Simulation summary

SrMgBi (I4/mmm, No. 139) by r2SCAN meta-GGA => cell volume V (Z = 4) 375.6 Å³, volume per atom 31.30 Å³
chalcopyrite InGaP<sub>2</sub> (I-42d, No. 122) by r²SCAN+rVV10 => unit-cell volume 361.8 Å³, number of atoms in the cell 16, volume per atom 22.61 Å³
matlockite (PbFCl) by r2SCAN meta-GGA => cell volume V (Z = 2) 122.5 Å³, volume per atom 20.42 Å³
HS2O3Cl3 (P-1) by r²SCAN+D4 => conventional cell volume (18 atoms) 323.8 Å³
La<sub>6</sub>Co<sub>2</sub>In (C2/m, No. 12) by r2SCAN meta-GGA => conventional cell volume (Z = 2) 512.1 Å³, volume per atom 28.45 Å³
Bi<sub>3</sub>As<sub>3</sub>Te<sub>4</sub>Se<sub>2</sub> (P3m1, No. 156) by PBE+D3(BJ) => unit cell volume 333.4 Å³, number of atoms in the cell 12, volume per atom 27.78 Å³
Fe2CoNi (Pmm2) by SevenNet-0 (machine-learned potential) => unit cell volume (12 atoms) 136.2 Å³, volume per atom 11.35 Å³
PdCu<sub>2</sub>Sn<sub>4</sub> (R-3m, No. 166) by DFT (PBEsol) => conventional cell volume (hexagonal axes) 420.4 Å³, number of formula units Z 3, volume per atom 20.02 Å³
YInSe<sub>2</sub> (R-3m, No. 166) by optPBE-vdW => cell volume V (hexagonal axes) 351.9 Å³, number of formula units Z 3, volume per atom 29.32 Å³
BaCdSb<sub>2</sub> (I4/mmm, No. 139) by PET-OMAD-S (machine-learned potential) => volume of the unit cell (16 atoms) 491.4 Å³, volume per atom 30.71 Å³
PbCdSn<sub>2</sub>S<sub>4</sub> (P2/m, No. 10) by DFT (PBEsol) => conventional cell volume (Z = 1) 185.7 Å³
Mo<sub>3</sub>CP (Cmcm, No. 63) by DFT (PBEsol) => unit cell volume (20 atoms) 251.2 Å³